Pd2CaBa2 (space group #71)
functional: DFT (r2SCAN)
unsigned quadrupole coupling constant (QCC) of Ca: 5.04 MHz
maximum calcium nuclear quadrupole resonance (NQR) frequency: 1.08 MHz
principal component of the electric field gradient at the palladium site: -6.55 ×10²¹ V/m²
Pd quadrupolar asymmetry parameter ηQ: 0.78
unsigned quadrupole coupling constant (QCC) of Pd: 104 MHz
maximum palladium nuclear quadrupole resonance (NQR) frequency: 28.6 MHz

Bi3Ni (space group #204)
functional: r2SCAN+rVV10
unsigned quadrupole coupling constant (QCC) of Bi: 268 MHz
maximum bismuth nuclear quadrupole resonance (NQR) frequency: 43.6 MHz

Mn2SrP2 (space group #139)
functional: DFT (r2SCAN)
unsigned quadrupole coupling constant (QCC) of Mn: 24.3 MHz
maximum manganese nuclear quadrupole resonance (NQR) frequency: 7.30 MHz
principal component of the electric field gradient at the phosphorus site: -0.67 ×10²¹ V/m²
P quadrupolar asymmetry parameter ηQ: 0.00

GaCu2Se2S (space group #9)
functional: DFT (r2SCAN)
unsigned quadrupole coupling constant (QCC) of S: 9.25 MHz
maximum sulfur nuclear quadrupole resonance (NQR) frequency: 4.65 MHz

PdMo2V3 (space group #123)
functional: DFT (r2SCAN)
unsigned quadrupole coupling constant (QCC) of Pd: 67.0 MHz
maximum palladium nuclear quadrupole resonance (NQR) frequency: 20.1 MHz

ZnCoY6 (space group #139)
functional: DFT (r2SCAN)
unsigned quadrupole coupling constant (QCC) of Zn: 2.76 MHz
maximum zinc nuclear quadrupole resonance (NQR) frequency: 0.768 MHz

Al2Ti2Mg (space group #127)
functional: DFT (r2SCAN)
unsigned quadrupole coupling constant (QCC) of Ti: 39.1 MHz
maximum titanium nuclear quadrupole resonance (NQR) frequency: 7.99 MHz
principal component of the electric field gradient at the aluminum site: 1.21 ×10²¹ V/m²
Al quadrupolar asymmetry parameter ηQ: 0.67
unsigned quadrupole coupling constant (QCC) of Al: 4.28 MHz
maximum aluminum nuclear quadrupole resonance (NQR) frequency: 1.20 MHz

CrCsSe3 (space group #2)
functional: r2SCAN+rVV10
unsigned quadrupole coupling constant (QCC) of Cr: 25.2 MHz
maximum chromium nuclear quadrupole resonance (NQR) frequency: 12.9 MHz

Cu2Ca4SrN4 (space group #130)
functional: DFT (r2SCAN)
unsigned quadrupole coupling constant (QCC) of Ca: 4.73 MHz
maximum calcium nuclear quadrupole resonance (NQR) frequency: 0.997 MHz
principal component of the electric field gradient at the copper site: -13.2 ×10²¹ V/m²
Cu quadrupolar asymmetry parameter ηQ: 0.15
unsigned quadrupole coupling constant (QCC) of Cu: 70.0 MHz
maximum copper nuclear quadrupole resonance (NQR) frequency: 35.1 MHz

MnAgNaBr6 (space group #149)
functional: r2SCAN+U+rVV10
unsigned quadrupole coupling constant (QCC) of Br: 220 MHz
maximum bromine nuclear quadrupole resonance (NQR) frequency: 124 MHz

NaTiVCl6 (space group C2/c)
functional: r2SCAN+U
unsigned quadrupole coupling constant (QCC) of Ti: 52.6 MHz
maximum titanium nuclear quadrupole resonance (NQR) frequency: 11.3 MHz
principal component of the electric field gradient at the vanadium site: -0.28 ×10²¹ V/m²
V quadrupolar asymmetry parameter ηQ: 0.79
unsigned quadrupole coupling constant (QCC) of V: 0.353 MHz
maximum vanadium nuclear quadrupole resonance (NQR) frequency: 0.071 MHz

C14 Laves phase Cu3Mg2Si
functional: DFT (r2SCAN)
unsigned quadrupole coupling constant (QCC) of Cu: 18.7 MHz
maximum copper nuclear quadrupole resonance (NQR) frequency: 9.41 MHz
principal component of the electric field gradient at the silicon site: -2.00 ×10²¹ V/m²
Si quadrupolar asymmetry parameter ηQ: 0.00